Simulation summary

formula & space group & functional & result \\
\hline
Cr$_{2}$S$_{2}$ICl & Pmm2 & r2SCAN+rVV10 & unit cell volume 136.7 Å³; number of atoms in the cell 6 \\
Sr$_{2}$SiS$_{4}$ & P2$_{1}$/m & r2SCANh & unit cell volume (Z = 2) 343.8 Å³; volume per atom 24.56 Å³ \\
ZrV4Mo3 & P4/mmm & DFT-PBEsol & unit cell volume 117.7 Å³; number of formula units Z 1 \\
SrPtAl$_{3}$ & I4mm & r2SCAN+rVV10 & unit cell volume (Z = 2) 205.9 Å³; volume per atom 20.59 Å³ \\
In$_{2}$AlGaS$_{4}$ & Cm & DFT-PBEsol & unit cell volume (16 atoms) 369.2 Å³; volume per atom 23.07 Å³ \\
Sr$_{2}$YAgTe$_{4}$ & P2/m & optB88-vdW & unit cell volume 267.8 Å³; number of atoms in the cell 8 \\
HgS & C2 & MACE-MPA-0+D3(BJ) (machine-learned potential) & unit cell volume 286.9 Å³; number of formula units Z 6 \\
YIr$_{2}$P$_{2}$ & P4/nmm & DFT-PBEsol & unit cell volume (10 atoms) 157.6 Å³ \\
V8GeSi8As7 & P4mm & DFT-r2SCAN & unit cell volume (24 atoms) 341.8 Å³ \\
TiHfCAs & P4/mmm & DFT-PBEsol & unit cell volume (Z = 1) 59.96 Å³ \\
Y$_{6}$NbO$_{12}$ & R$\bar{3}$ & DFT-HSE06 & unit cell volume (hexagonal axes) 766.1 Å³; number of atoms in the cell 57 \\
K$_{2}$Ba$_{5}$Mg$_{3}$H$_{18}$ & R$\bar{3}$m & DFT-r2SCAN & unit cell volume (hexagonal axes, 84 atoms) 1305 Å³ \\
Mg2TiRh4In & P4/mmm & DFT-PBEsol & unit cell volume (8 atoms) 118.6 Å³; volume per atom 14.82 Å³ \\
NaAlS2 & R-3m & DFT-r2SCAN & unit cell volume (hexagonal axes) 213.5 Å³; number of atoms in the cell 12; volume per atom 17.79 Å³ \\
Tb2MgGe2H & P4/mbm & DFT-PBEsol & unit cell volume 214.7 Å³; number of formula units Z 2 \\
GaAlNSb & P3m1 & MACE-MPA-0 (machine-learned potential) & unit cell volume (8 atoms) 145.2 Å³ \\
CuAuZnGeS$_{4}$ & I$\bar{4}$ & DFT-PBEsol & unit cell volume (Z = 2) 310.4 Å³ \\
Sr$_{2}$ZnSe$_{2}$F$_{2}$ & P$\bar{4}$m2 & WC & unit cell volume 141.6 Å³; number of formula units Z 1; volume per atom 20.22 Å³ \\
magnesite (MgCO$_{3}$) & R$\bar{3}$c & r2SCAN+rVV10 & unit cell volume (hexagonal axes, 30 atoms) 275.1 Å³ \\
BaCa2PSb & P4mm & DFT (LDA) & unit cell volume 178.4 Å³; number of atoms in the cell 5 \\
Ni2In3 & P-3m1 & DFT (LDA) & unit cell volume (Z = 1) 84.34 Å³ \\
LaPI & P2$_{1}$/c & r2SCAN+rVV10 & unit cell volume (12 atoms) 364.4 Å³; volume per atom 30.37 Å³ \\
Zr$_{4}$O & Pm$\bar{3}$m & DFT-HSE06 & unit cell volume 93.64 Å³; number of atoms in the cell 5 \\
RaHI & P4/nmm & r2SCAN+rVV10 & unit cell volume 184.7 Å³; number of atoms in the cell 6 \\
Pb$_{4}$H$_{6}$Cl$_{10}$Si$_{4}$ & P$\bar{1}$ & HSE06+D3 & unit cell volume (24 atoms) 669.0 Å³; volume per atom 27.87 Å³ \\
Nb4FeSi & P4/mcc & DFT-PBE & unit cell volume (12 atoms) 194.0 Å³ \\
La$_{2}$Ir$_{4}$PtGe$_{3}$ & P$\bar{4}$m2 & DFT-r2SCAN & unit cell volume 189.0 Å³; number of formula units Z 1 \\
C$_{6}$H$_{8}$Cl$_{4}$Hg$_{2}$N$_{2}$ & P$\bar{1}$ & r2SCAN+D4 & unit cell volume (Z = 1) 305.2 Å³; volume per atom 13.87 Å³ \\
Mg2SiS4 & I-4 & r2SCAN+rVV10 & unit cell volume (14 atoms) 306.2 Å³ \\
CrGaNbVO8 & Cm & DFT-PBEsol & unit cell volume (Z = 2) 286.2 Å³ \\
HfAl$_{8}$ & I4/mmm & LDA+SOC & unit cell volume 292.1 Å³; number of atoms in the cell 18 \\
Sr$_{2}$TaN$_{3}$ & C2/c & DFT-r2SCAN & unit cell volume 853.4 Å³; number of atoms in the cell 48; volume per atom 17.78 Å³ \\